1. Al2Ca3P4 (#15), aluminum self-interstitial: r2SCAN with HSE06 band edges emission FWHM at 300 K for hole capture in charge state +2 0.29 eV
2. monoclinic ZrO2 (#14), antimony at the zirconium position: r2SCAN with HSE06 band edges emission FWHM at 300 K for hole capture in charge state -1 0.63 eV
3. Ag2BeSiSe4 (I-4), Se on Si's site: r2SCAN with HSE06 band edges (remark: further charges may be stable) emission FWHM at 300 K for hole capture in charge state -1 0.45 eV
4. Ge3Si13 (#1), nitrogen at the germanium position, site 1a: 0 0 0: r2SCAN with HSE06 band edges emission FWHM at 300 K for hole capture in charge state -1 0.26 eV
5. cubic SnO2 (#205), sulfur at the oxygen position: r2SCAN with HSE06 band edges (remark: further charges may be stable) emission FWHM at 300 K for hole capture in charge state 0 0.57 eV
6. MoWS4 (#187), fluorine at the sulfur position, 2g (0, 0, 0.38): r2SCAN+rVV10 with HSE06 band edges emission linewidth at 300 K for electron capture by the +1 charge state 0.30 eV
7. InLi4AsO6 (#5), magnesium at the indium position: r2SCAN with HSE06 band edges (remark: further charges may be stable) emission linewidth at 300 K for electron capture by the 0 charge state 0.76 eV
8. chalcostibite CuSbS2, antimony-on-copper antisite defect: r2SCAN+rVV10 with HSE06 band edges (remark: further charges may be stable) emission FWHM at 300 K for hole capture in charge state 0 0.24 eV
9. NbBaSbO6 (#163), hydrogen interstitial: r2SCAN with HSE06 band edges (remark: further charges may be stable) emission FWHM at 300 K for hole capture in charge state 0 0.54 eV
10. ThNI (#129), tellurium at the iodine position: r2SCAN+rVV10 with HSE06 band edges emission linewidth at 300 K for electron capture by the 0 charge state 0.38 eV
11. CaGa2O4 (P21/c), Li on Ca's site, site 4e at 0.46 0.24 0.15: r2SCAN with HSE06 band edges emission linewidth at 300 K for electron capture by the 0 charge state 0.82 eV
12. ScEr3K4O8 (#166), fluorine at the oxygen position, 18h site at (0.16, 0.84, 0.56): r2SCAN with HSE06 band edges (remark: further charges may be stable) emission FWHM at 300 K for hole capture in charge state 0 0.69 eV
13. AlGaAg2Te4 (#82), thulium at the silver position, site 2a: 0 0 0: r2SCAN+rVV10 with HSE06 band edges (remark: further charges may be stable) emission FWHM at 300 K for hole capture in charge state +1 0.22 eV
14. maricite-type VMgAgO4, strontium at the silver position: r2SCAN with HSE06 band edges (remark: further charges may be stable) emission FWHM at 300 K for hole capture in charge state 0 0.64 eV
15. anhydrite (CaSO4) (Cmcm), Ca vacancy: r2SCAN with HSE06 band edges (remark: further charges may be stable) emission linewidth at 300 K for electron capture by the -1 charge state 0.82 eV
16. InBa3Se4Br (#140), barium vacancy defect, 8h site at (0.15, 0.65, 0): r2SCAN+rVV10 with HSE06 band edges (remark: further charges may be stable) emission linewidth at 300 K for electron capture by the -1 charge state 0.52 eV
17. 4H-SiC (P63mc), Cd on C's site, site 2b at 1/3 2/3 0.44: r2SCAN with HSE06 band edges (remark: further charges may be stable) emission linewidth at 300 K for electron capture by the +2 charge state 0.32 eV
18. GeP2 (Pbam), O on P's site, site 4h at 0.05 0.9 0.5: r2SCAN+rVV10 with HSE06 band edges (remark: further charges may be stable) emission FWHM at 300 K for hole capture in charge state -1 0.27 eV
19. Pt3Ca2O8 (#166), calcium self-interstitial: r2SCAN with HSE06 band edges (remark: further charges may be stable) emission linewidth at 300 K for electron capture by the +1 charge state 0.38 eV
20. MgBi2O4 (#12), magnesium-on-bismuth antisite defect: r2SCAN with HSE06 band edges emission linewidth at 300 K for electron capture by the 0 charge state 0.71 eV
21. ZrBaN2 (#129), nitrogen vacancy defect, Wyckoff site 2c, atomic coordinates 0.25, 0.25, 0.68: r2SCAN with HSE06 band edges (remark: further charges may be stable) emission FWHM at 300 K for hole capture in charge state +1 0.33 eV
22. 2H-WSe2, germanium at the selenium position: HSE emission linewidth at 300 K for electron capture by the 0 charge state 0.32 eV
23. KTbS2 (R-3m), Mg on Tb's site: r2SCAN+rVV10 with HSE06 band edges emission linewidth at 300 K for electron capture by the 0 charge state 0.52 eV
24. MoWSe4 (#187), rhenium at the tungsten position: r2SCAN+rVV10 with HSE06 band edges emission FWHM at 300 K for hole capture in charge state 0 0.24 eV